DFT results

crystal; space group; system; method; result
SrMg14VO16; Pmmm; -; r2SCAN+U; isochoric specific heat at 298 K 0.836 J/(g K)
indium monoselenide (0001) (P-6m2) with a B2 PrMg(111) overlayer; -; -; r2SCAN+rVV10; "shortest distance across 2.58 Å; interface dipole -1.61 eV"
ε-InSe; #187; Ag atom occupying a Se lattice site (site 1 of 2), 1 out of 16; DFT-HSE06; theoretical gap between filled and empty levels 0.000 eV
Am1 Cs1 Se2; #166; -; r2SCAN+rVV10; "states at the Fermi level per eV per atom of its element (Am 6d) 0.062; states at the Fermi level per eV per atom of its element (Am 5f) 1.87; states at the Fermi level per eV per atom of its element (Se 4p) 0.31"